Calculated properties

With r2SCAN+rVV10, we obtain for Im-3m Mo(100) on Fm-3m ZrN(100) a work of separation of 5.62 J/m², a shortest distance across of 2.15 Å and a contact potential of 1.71 eV.
With r2SCAN+rVV10, we obtain for tantalum(110) on top of β-YF3-structured yttrium fluoride (010) (remark: this method failed a lab check: a work of adhesion's change between two substrates) a work of separation of 0.720 J/m², a work of adhesion (at most twice the metal's surface energy) of 0.723 J/m² and a contact angle of 138 degrees.
Calculations on Hf(0001) on CaMoO4(112) (scheelite structure) with r2SCAN+rVV10 (remark: the interface didn't stay intact; this method failed its lab check) yield a work of separation of 2.60 J/m², a work of adhesion (at most twice the metal's surface energy) of 2.60 J/m² and a contact angle of 78 degrees.
With r2SCAN+rVV10, we obtain for bismuth(0001) on top of Al-terminated 312 MAX-structured titanium aluminum carbide 312 (0001) a work of separation of 0.83 J/m², a work of adhesion (at most twice the metal's surface energy) of 0.62 J/m², a contact angle of 0 degrees and a spacing of 2.56 Å.
With r2SCAN+rVV10, we obtain for the monoclinic lanthanum tantalate (100)/tetragonal copper gallium diselenide (110) interface a work of separation of 0.783 J/m², a shortest distance across of 1.92 Å and an interface dipole of -1.61 eV.
Calculations on the fcc gold(100)/orthorhombic Nb3B4(001) interface with r2SCAN+rVV10 yield a work of separation of 3.48 J/m², a shortest distance across of 2.68 Å and a contact potential of 1.15 eV.
Calculations on the orthorhombic magnesium tetraboride (100)/chalcopyrite CuBS2(110) interface with r2SCAN+rVV10 yield a work of separation of 0.675 J/m², a shortest distance across of 1.77 Å and an interface dipole of -1.96 eV.
With r2SCAN+rVV10, we obtain for the cubic sodium chloride (100)/orthorhombic zinc orthostannate (001) [spinel (100)] interface a work of separation of 0.603 J/m², a shortest distance across of 2.41 Å and an interface dipole of -0.142 eV.
Calculations on the cubic LaRh2(110)/rhombohedral RbTmS2(10-11) interface with r2SCAN+rVV10 (remark: this method failed a lab check: work of separation) yield a work of separation of 1.20 J/m².
With r2SCAN+rVV10, we obtain for R-3m SrSn2As2(0001) on Fd-3m NdPt2(111) a work of separation of 1.56 J/m², a shortest distance across of 2.51 Å and a contact potential of -0.31 eV.
With r2SCAN+rVV10, we obtain for the hexagonal titanium(0001)/enargite Cu3AsS4(110) interface (remark: this method failed a lab check: work of separation) a work of separation of 4.01 J/m².
Calculations on calcium(001) on top of Ti-terminated 211 MAX-structured Ti2AlC(0001) with r2SCAN+rVV10 yield a work of separation of 1.98 J/m², a work of adhesion (at most twice the metal's surface energy) of 1.10 J/m², a contact angle of 0 degrees and a spacing of 2.90 Å.